r2SCAN+rVV10 gives tetragonal Rb2HgO2(001) grown on tetragonal TlInSe2(211) an interfacial work of separation of 0.448 J m-2, a smallest cross-interface atomic separation of 2.08 Å and an interfacial dipole of -2.27 eV.
r2SCAN+rVV10 gives hexagonal WB2(0001) grown on tetragonal Zr2Ni(110) an interfacial work of separation of 6.01 J m-2, a smallest cross-interface atomic separation of 2.44 Å and a contact potential across the interface of 2.91 eV.
r2SCAN+rVV10 gives monoclinic TaSb2(20-1) grown on bixbyite Dy2O3(110) (remark: this method failed a lab check: work of separation) an interfacial work of separation of 0.73 J m-2.
r2SCAN+rVV10 predicts that tetragonal Sn(110) grown on trigonal SnS2(0001) (remark: this method failed a lab check: work of separation) has an interfacial work of separation of 0.33 J m-2.
r2SCAN+rVV10 gives Ni(111) in contact with PbF2(111) (fluorite type) (remark: this method failed a lab check: a work of adhesion's change between two substrates) an interfacial work of separation of 0.84 J m-2, a min(W_sep, 2γ_metal) of 0.84 J m-2 and a Young–Dupré contact angle of 131 °.
r2SCAN+rVV10 gives cubic NaBr(110) grown on chalcopyrite CuAlTe2(110) an interfacial work of separation of 0.576 J m-2, a smallest cross-interface atomic separation of 2.48 Å and an interfacial dipole of -1.53 eV.
r2SCAN+rVV10 gives TiO2(110) [P42/mnm] grown on zircon-type HfSiO4(101), lattice match 3 an interfacial work of separation of 0.888 J m-2, a smallest cross-interface atomic separation of 1.89 Å and an interfacial dipole of 0.607 eV.
r2SCAN+rVV10 gives cubic Xe(110) grown on high-temperature BaSiO3(001) an interfacial work of separation of 0.148 J m-2, a smallest cross-interface atomic separation of 3.51 Å and an interfacial dipole of 0.0598 eV.
r2SCAN+rVV10 predicts that cubic Ir(110) grown on cubic YIr2(110), lattice match 3 has an interfacial work of separation of 5.97 J m-2, a smallest cross-interface atomic separation of 2.61 Å and a contact potential across the interface of 0.677 eV.
r2SCAN+rVV10 gives Fm-3m LiCl(100) on R-3m BaSiF6(10-10) an interfacial work of separation of 0.292 J m-2, a smallest cross-interface atomic separation of 1.91 Å and an interfacial dipole of -0.228 eV.
r2SCAN+rVV10 gives P-1 CaGe2O5(010) on P4/nmm SnO(001) an interfacial work of separation of 0.47 J m-2, a smallest cross-interface atomic separation of 2.28 Å and an interfacial dipole of -0.06 eV.
r2SCAN+rVV10 gives tetragonal TaTe4(100) grown on cubic GaAs(110) (remark: this method failed a lab check: work of separation) an interfacial work of separation of 0.40 J m-2.
r2SCAN+rVV10 gives B2 NdHg(110) grown on hexagonal YSi2(10-10) an interfacial work of separation of 1.93 J m-2, a smallest cross-interface atomic separation of 2.63 Å and a contact potential across the interface of -1.06 eV.
r2SCAN+rVV10 gives Cm AlGa3N4(010) [wurtzite (11-20)] on I41/amd ZrSiO4(110) an interfacial work of separation of 1.15 J m-2, a smallest cross-interface atomic separation of 1.74 Å and an interfacial dipole of -0.0927 eV.
r2SCAN+rVV10 predicts that rhombohedral InSe(0001) grown on rhombohedral KHoS2(0001) has an interfacial work of separation of 0.242 J m-2, a smallest cross-interface atomic separation of 3.50 Å and an interfacial dipole of 2.01 eV.
r2SCAN+rVV10 predicts that face-centered cubic Pt(110) grown on orthorhombic RuAs2(010), lattice match 2 (remark: this method failed a lab check: work of separation) has an interfacial work of separation of 2.71 J m-2.
r2SCAN+rVV10 gives cubic BaZrO3(100) grown on cubic GeTe(100) an interfacial work of separation of 0.599 J m-2, a smallest cross-interface atomic separation of 3.17 Å and an interfacial dipole of 0.399 eV.
r2SCAN+rVV10 predicts that Fm-3m Cu(100) on Fm-3m CaTe(100) (remark: this method failed a lab check: work of separation) has an interfacial work of separation of 1.12 J m-2.
r2SCAN+rVV10 gives hexagonal La(0001) grown on hexagonal CuScO2(10-10) (remark: this method failed a lab check: work of separation) an interfacial work of separation of 1.63 J m-2.
r2SCAN+rVV10 predicts that orthorhombic NiSi(111) grown on rhombohedral Pd20Te7(10-11) has an interfacial work of separation of 3.18 J m-2, a smallest cross-interface atomic separation of 2.30 Å and a contact potential across the interface of -0.11 eV.
r2SCAN+rVV10 gives cubic RhSi(100) grown on sillenite-type Bi12GeO20(100) (remark: this method failed a lab check: work of separation) an interfacial work of separation of 1.25 J m-2.
r2SCAN+rVV10 gives TiSi2(001) [Cmcm] grown on hexagonal CuAlO2(10-10) (remark: this method failed a lab check: work of separation) an interfacial work of separation of 1.00 J m-2.
r2SCAN+rVV10 gives cubic CoO(100) grown on zinc-blende BN(110) an interfacial work of separation of 1.06 J m-2, a smallest cross-interface atomic separation of 1.46 Å and an interfacial dipole of -0.88 eV.
r2SCAN+rVV10 predicts that monoclinic NbTe2(20-1) grown on monoclinic Hf2Te(100) has an interfacial work of separation of 1.09 J m-2, a smallest cross-interface atomic separation of 2.83 Å and a contact potential across the interface of 0.91 eV.
r2SCAN+rVV10 gives tetragonal Zr9S2(110) grown on orthorhombic Ca3GeO(100) (remark: this method failed a lab check: work of separation) an interfacial work of separation of 1.73 J m-2.
r2SCAN+rVV10 gives Sr(001) on CaF2(110) (fluorite structure) (remark: this method failed a lab check: a work of adhesion's change between two substrates) an interfacial work of separation of 0.62 J m-2, a min(W_sep, 2γ_metal) of 0.62 J m-2 and a Young–Dupré contact angle of 61 °.
r2SCAN+rVV10 gives tetragonal RbAlF4(100) grown on monoclinic HfS3(001) an interfacial work of separation of 0.234 J m-2, a smallest cross-interface atomic separation of 3.09 Å and an interfacial dipole of 0.0761 eV.
r2SCAN+rVV10 gives body-centered cubic Mo(111) grown on monoclinic CaGa4O7(20-1) (remark: this method failed a lab check: work of separation) an interfacial work of separation of 2.31 J m-2.
r2SCAN+rVV10 predicts that face-centered cubic Au(100) grown on cubic HfN(100) has an interfacial work of separation of 2.61 J m-2, a smallest cross-interface atomic separation of 2.74 Å and a contact potential across the interface of 3.04 eV.
r2SCAN+rVV10 predicts that hexagonal Hf(10-11) grown on tetragonal Cu2ZnSnSe4(100) (remark: this method failed a lab check: work of separation) has an interfacial work of separation of 2.82 J m-2.
r2SCAN+rVV10 predicts that cubic Bi2Sn2O7(110) grown on monoclinic Ba2TiO4(10-1) has an interfacial work of separation of 0.827 J m-2, a smallest cross-interface atomic separation of 2.02 Å and an interfacial dipole of 0.845 eV.
r2SCAN+rVV10 predicts that hexagonal MoTe2(0001) grown on tetragonal LiOH(001) has an interfacial work of separation of 0.221 J m-2, a smallest cross-interface atomic separation of 2.62 Å and an interfacial dipole of 0.275 eV.